Formula  Functional  Electron barrier from the lower sheet into the upper [eV]
PbO on WSe2  r2SCAN+rVV10 with HSE06 band edges  1.62
PtSeTe/Mo0.25W0.75S2 heterobilayer  r2SCAN+rVV10 with HSE06 band edges  0.146